Calculations on LiAsF6 (R-3, No. 148) with r2SCAN+rVV10 yield a ρ of 3.70 g/cm³, a decomposition energy (negative if stable) of -141 meV per atom and a cohesion energy of 3.88 eV/atom.
Calculations on AlSBr (P3m1) with r2SCAN+rVV10 yield a ρ of 3.11 g/cm³, a decomposition energy (negative if stable) of 31 meV per atom and a cohesion energy of 4.00 eV/atom.
Calculations on HgHfF6 (R-3, No. 148) with DFT-r2SCAN yield a ρ of 6.30 g/cm³, a decomposition energy (negative if stable) of 44 meV per atom and a cohesion energy of 4.62 eV/atom.
Calculations on HfBeAs (P63/mmc, No. 194) with DFT-r2SCAN yield a ρ of 9.88 g/cm³, a decomposition energy (negative if stable) of 372 meV per atom, a cohesion energy of 4.76 eV/atom and a DOS at the Fermi level of 0.53 per eV per atom.
Calculations on FeCrBr6 (Fdd2, No. 43) with r2SCAN+rVV10 yield a ρ of 4.55 g/cm³, a decomposition energy (negative if stable) of 1 meV per atom and a cohesion energy of 3.07 eV/atom.
Calculations on MgPt3O6 (Cmmm) with DFT-r2SCAN yield a ρ of 10.46 g/cm³, a decomposition energy (negative if stable) of -45 meV per atom and a cohesion energy of 4.71 eV/atom.
Calculations on Sr3Ge4O5Se6 (Cm) with DFT-r2SCAN yield a ρ of 4.14 g/cm³, a decomposition energy (negative if stable) of 43 meV per atom and a cohesion energy of 4.42 eV/atom.
With DFT-r2SCAN, we obtain for KAgO2 (Cmcm, No. 63) a ρ of 3.97 g/cm³, a decomposition energy (negative if stable) of 8 meV per atom and a cohesion energy of 3.13 eV/atom.
Calculations on PbSnI4 (P2/m, No. 10) with rev-vdW-DF2 yield a ρ of 5.55 g/cm³ and a decomposition energy (negative if stable) of 0 meV per atom.
Calculations on Li2ZrBr4Cl2 (C2/m, No. 12) with DFT-r2SCAN yield a ρ of 3.39 g/cm³, a decomposition energy (negative if stable) of 2 meV per atom and a cohesion energy of 3.69 eV/atom.
Calculations on CsTl3F4 (Pmc21, No. 26) with DFT-r2SCAN yield a ρ of 7.16 g/cm³, a decomposition energy (negative if stable) of 16 meV per atom and a cohesion energy of 3.42 eV/atom.
With DFT-PBE, we obtain for BaZnSi2O6 (I4/m, No. 87) a ρ of 4.18 g/cm³, a decomposition energy (negative if stable) of 54 meV per atom and a cohesion energy of 5.67 eV/atom.
With r2SCAN+rVV10, we obtain for TaNS (P3m1, No. 156) a ρ of 7.62 g/cm³ and a cohesion energy of 6.54 eV/atom.
Experimentally, Cu3AsS4 (Pmn21) has a density of 4.463 g/cm³ (enargite, 299 K). With DFT-r2SCAN, we obtain for Cu3AsS4 (Pmn21, No. 31) a ρ of 4.52 g/cm³ and a cohesion energy of 3.58 eV/atom.
Calculations on pyrochlore Tl2Mn2O7 with r2SCAN+U yield a ρ of 8.58 g/cm³ and a decomposition energy (negative if stable) of -29 meV per atom.
Calculations on NaSc2TaC2 (P63/mmc) with DFT-r2SCAN yield a ρ of 5.09 g/cm³, a cohesion energy of 5.93 eV/atom and a DOS at the Fermi level of 0.51 per eV per atom.
In the lab, ZnGa2S4 (I-4) shows a density of 3.8 g/cm³ (defect chalcopyrite, structure uncertain). Calculations on defect chalcopyrite ZnGa2S4 (I-4) with DFT-r2SCAN yield a ρ of 3.77 g/cm³, a decomposition energy (negative if stable) of -30 meV per atom and a cohesion energy of 3.60 eV/atom.
Calculations on NaFe(PO4)(OH) (P-1, No. 2) with r2SCAN+U yield a ρ of 3.40 g/cm³.
With DFT-r2SCAN, we obtain for BaCdS2 (Pnma, No. 62) a ρ of 4.77 g/cm³, a decomposition energy (negative if stable) of 17 meV per atom and a cohesion energy of 3.87 eV/atom.
Calculations on Rh2MnIn (Fm-3m, No. 225) with DFT-r2SCAN yield a ρ of 10.21 g/cm³ and a DOS at the Fermi level of 0.33 per eV per atom.
Calculations on Zr2Nb7Ga (P4/mmm, No. 123) with DFT-PBE yield a ρ of 7.98 g/cm³, a decomposition energy (negative if stable) of 39 meV per atom, a cohesion energy of 6.50 eV/atom and a DOS at the Fermi level of 1.32 per eV per atom.
As measured, Hg2GeSe4 (I-4) has a density of 7.179 g/cm³ (tetragonal, low-temperature modification, calculated from X-ray cell). Calculations on Hg2GeSe4 (I-4, No. 82) with r2SCAN+rVV10 yield a ρ of 7.10 g/cm³, a decomposition energy (negative if stable) of -13 meV per atom and a cohesion energy of 2.62 eV/atom.
Calculations on KCuSe (P63/mmc, No. 194) with r2SCAN+rVV10 yield a ρ of 4.27 g/cm³ and a cohesion energy of 3.39 eV/atom.
Calculations on CaHfS2 (P63/mmc) with DFT-r2SCAN yield a ρ of 6.12 g/cm³ and a cohesion energy of 5.50 eV/atom.